SevenNet-0 (machine-learned potential) run on ordered Mg0.5Zn0.5Pb3S3Se (Imm2, no. 44) finished: conventional cell volume (32 atoms) = 821.2 Å³
r2SCAN run on BaGeO2 (P-1, no. 2) finished: volume of the conventional unit cell (80 atoms) = 1476 Å³
WC run on NbC (P-6m2, no. 187) finished: conventional cell volume (2 atoms) = 22.69 Å³
r2SCAN run on cubic Mg2Ge finished: volume of the conventional unit cell = 256.6 Å³, number of atoms in the cell = 12
r2SCAN+rVV10 run on spinel In2MgSe4 finished: volume of the unit cell = 1438 Å³, number of atoms in the cell = 56
r2SCAN+rVV10 run on In2GeTe (R-3m) finished: unit-cell volume (hexagonal axes, Z = 6) = 710.6 Å³, volume per atom = 29.61 Å³
PBEsol run on AgFeY2 (P4/mmm, no. 123) finished: conventional cell volume (Z = 1) = 80.77 Å³, volume per atom = 20.19 Å³
r2SCAN run on Mn2Co4GaGe (R-3m) finished: unit cell volume (hexagonal axes) = 274.8 Å³, number of atoms in the cell = 24
LDA run on AgSrP (P6_3/mmc, no. 194) finished: cell volume (6 atoms) = 131.0 Å³, volume per atom = 21.83 Å³
PBEsol run on cubic perovskite HfSrO3 finished: conventional cell volume = 68.71 Å³, number of formula units Z = 1
rVV10 run on C10H10F6ClN2P (C2/m, no. 12) finished: conventional cell volume (60 atoms) = 685.0 Å³, volume per atom = 11.42 Å³
r2SCAN+rVV10 run on Sb2Se2Te (R3m) finished: cell volume (hexagonal axes) = 434.2 Å³, number of atoms in the cell = 15
r2SCAN+D3 run on Ba2PtCl2 (P-3m1) finished: volume of the unit cell = 162.0 Å³, number of atoms in the cell = 5, volume per atom = 32.41 Å³
HSE06 run on ilmenite-type MgGeO3 finished: volume of the conventional unit cell (hexagonal axes, Z = 6) = 289.9 Å³
PET-OMat-S (machine-learned potential) run on ZnNb2C (P6_3/mmc, no. 194) finished: cell volume (Z = 2) = 118.8 Å³
r2SCAN run on Sn2Hf11N10 (P-6m2, no. 187) finished: conventional cell volume = 300.6 Å³, number of formula units Z = 1